[DFT-PBEsol] monoclinic ordered Ga₀.₃₇₅Al₀.₆₂₅As (Cm, #8): unit-cell volume = 731.0 Å³, number of atoms in the cell = 32
[DFT-PBEsol] MgSiSe3 (C2/c): unit cell volume (40 atoms) = 933.2 Å³
[r2SCAN+rVV10] tetragonal Rb₂TlNbSe₄ (I4̄2m, #121): unit cell volume (Z = 2) = 529.0 Å³
[DFT (r2SCAN)] triclinic Zn₇Ge(SH)₈Cl₈ (P1, #1): unit cell volume (32 atoms) = 667.2 Å³